Computed values

Within PBEsol+DMFT, the zirconium vanadium phosphide ZrVP in #139 is found to have an electronic heat capacity coefficient γ of 5.427 mJ/(mol K²). half-Heusler TaIrSn was studied in DFT (PBEsol), where its lowest optical phonon at the zone centre (negative if imaginary) equals 160.9 cm⁻¹, its mean linear thermal expansion coefficient at 300 K equals 5.512 10⁻⁶/K, its mean Grüneisen parameter at 300 K equals 1.635, its heat capacity at constant pressure at 300 K equals 71.85 J/(mol K), its entropy at 298.15 K equals 103.56 J/(mol K) and its mean electronic relative permittivity equals 18.43. Within r²SCAN+rVV10, Ca5GeBr12 in #12 is found to have an isochoric heat capacity (50 K) of 211 J/(mol K), an isochoric heat capacity (100 K) of 344 J/(mol K), an isochoric heat capacity (200 K) of 416 J/(mol K), an isochoric heat capacity (298 K) of 434 J/(mol K), an isochoric heat capacity (600 K) of 445 J/(mol K) and an isochoric heat capacity (1000 K) of 448 J/(mol K). Within DFT (r2SCAN), the barium nickel nitride Ba2Ni3N2 in #41 is found to have a cohesive energy of 4.44 eV/atom, a states at Fermi level of 0.37 per eV per atom, an unenhanced Sommerfeld coefficient of 6.09 mJ/(mol K²) and a density of 5.90 g/cm³.